Compound; Space group; Functional; Result
intermetallic Ca2Zn7Ga; P-4m2; r2SCAN meta-GGA; "modulus of rigidity 22.2 GPa; Young's modulus E 59.6 GPa; ν 0.34; crystal density 5.43 g/cc; B 61.4 GPa; universal elastic anisotropy (A_U) 1.6"
intermetallic Mg3Zn4Ga2; C2/m; r2SCAN meta-GGA; "modulus of rigidity 26.9 GPa; Young's modulus E 70.8 GPa; ν 0.32; crystal density 5.10 g/cc; B 61.7 GPa; universal elastic anisotropy (A_U) 2.5"
calcium titanium oxide (CaTi4O9); P4/n; r2SCAN meta-GGA; "modulus of rigidity 45 GPa; Young's modulus E 100 GPa"
ZrGeTe3Se; Cmc2_1; r2SCAN+rVV10; "modulus of rigidity 17.9 GPa; Young's modulus E 44.0 GPa; ν 0.23; crystal density 5.97 g/cc; B 23.6 GPa; universal elastic anisotropy (A_U) 1.4"
ZnGa2GeAs4; I-42m; r2SCAN+rVV10; "modulus of rigidity 46 GPa; Young's modulus E 114 GPa"
YZr6NbN8; Fm-3m; GGA-PBEsol; "modulus of rigidity 155 GPa; Young's modulus E 390 GPa"
intermetallic Y2NiCu3; Pmm2; r2SCAN meta-GGA; "modulus of rigidity 19.2 GPa; Young's modulus E 53.8 GPa; ν 0.40; crystal density 6.61 g/cc; B 88.6 GPa; universal elastic anisotropy (A_U) 0.74"
nickel platinum oxide (NiPt3O6); Cmmm; r2SCAN+U; "modulus of rigidity 75.0 GPa; Young's modulus E 202 GPa; ν 0.35; crystal density 11 g/cc; B 222 GPa; universal elastic anisotropy (A_U) 1.3"
La2Ir4GeAs3; P-4m2; r2SCAN meta-GGA; "modulus of rigidity 62.9 GPa; Young's modulus E 167 GPa; ν 0.33; crystal density 12 g/cc; B 164 GPa; universal elastic anisotropy (A_U) 0.14"
Co5Al3; Cmmm; r2SCAN meta-GGA; "modulus of rigidity 115 GPa; Young's modulus E 286 GPa; ν 0.25; crystal density 6.83 g/cc; B 190 GPa; universal elastic anisotropy (A_U) 0.71"
intermetallic CaZr4Ru5; P4/mmm; r2SCAN meta-GGA; "modulus of rigidity 74.7 GPa; Young's modulus E 192 GPa; ν 0.29; crystal density 8.47 g/cc; B 149 GPa; universal elastic anisotropy (A_U) 0.46"
Ca3CdZnAs2Se2; R3m; r2SCAN+rVV10; "modulus of rigidity 35 GPa; Young's modulus E 88 GPa"
intermetallic MnNiRhIn; F-43m; r2SCAN meta-GGA; "modulus of rigidity 64.9 GPa; Young's modulus E 171 GPa; ν 0.32; crystal density 9.41 g/cc; B 159 GPa; universal elastic anisotropy (A_U) 1.2"
Ti3Mn2C; R32; r2SCAN meta-GGA; "modulus of rigidity 73 GPa; Young's modulus E 184 GPa"
BaInGe2S6; C2/c; r2SCAN+rVV10; "modulus of rigidity 15.6 GPa; Young's modulus E 42.2 GPa; ν 0.35; crystal density 4.00 g/cc; B 47.7 GPa; universal elastic anisotropy (A_U) 1.3"
Zr2Pd4In3; P-3m1; r2SCAN meta-GGA; "modulus of rigidity 26.4 GPa; Young's modulus E 74.2 GPa; ν 0.40; crystal density 9.54 g/cc; B 129 GPa; universal elastic anisotropy (A_U) 4.9"
Ni7Fe10O24; C2/m; r2SCAN meta-GGA; "modulus of rigidity 52 GPa; Young's modulus E 144 GPa"
Mg14AlCr3O6(CO3)14; R3; r2SCAN meta-GGA; "modulus of rigidity 72 GPa; Young's modulus E 180 GPa"
kesterite SnFeAg2S4; -; r2SCAN meta-GGA; "modulus of rigidity 16 GPa; Young's modulus E 44 GPa"
barium indium selenide (BaIn2Se4); Cccm; r2SCAN+rVV10; "modulus of rigidity 16.8 GPa; Young's modulus E 42.4 GPa; ν 0.27; crystal density 5.19 g/cc; B 29.5 GPa; universal elastic anisotropy (A_U) 0.41"
ordered Hf0.5Ti0.5Rh; P4/mmm; r2SCAN meta-GGA; "modulus of rigidity 53.0 GPa; Young's modulus E 146 GPa; ν 0.38; crystal density 11.3 g/cc; B 198 GPa; universal elastic anisotropy (A_U) 0.50"
vanadium oxide (V6O7); R-3; r2SCAN meta-GGA; "modulus of rigidity 95 GPa; Young's modulus E 242 GPa"
intermetallic Zr5Co4; C2/m; r2SCAN meta-GGA; "modulus of rigidity 22.8 GPa; Young's modulus E 64.5 GPa; ν 0.42; crystal density 7.48 g/cc; B 128 GPa; universal elastic anisotropy (A_U) 1.6"
BaCu8P4; I4/m; r2SCAN meta-GGA; "modulus of rigidity 41.0 GPa; Young's modulus E 108 GPa; ν 0.32; crystal density 6.48 g/cc; B 102 GPa; universal elastic anisotropy (A_U) 0.34"